DFT results

AgZnIn3 intermetallic (P21/m)
functional: r2SCAN
zz component of the Ag electric-field-gradient tensor in its principal axis system: -3.96 ×10²¹ V/m²
electric field gradient asymmetry η at the silver nucleus: 0.36
zz component of the Zn electric-field-gradient tensor in its principal axis system: -3.42 ×10²¹ V/m²
electric field gradient asymmetry η at the zinc nucleus: 0.22
absolute value of eQV_zz/h at the zinc nucleus: 10.1 MHz
highest Zn NQR frequency: 3.00 MHz

SrCaMnTe3 (strontium calcium manganese telluride) (Cmcm)
functional: r2SCAN
mean Mn spin magnetic moment including the spin polarization it induces: 4.91 μB

La2RuPtSi6 (lanthanum ruthenium platinum silicide) (Amm2)
functional: HISS
atomic volume: 17.9 Å³/atom

YHf2N3 (P-3m1)
functional: r2SCAN
width of the photon-energy range with hyperbolic dispersion: 0.00 eV
interband ε_2 averaged over 800–2500 nm: 11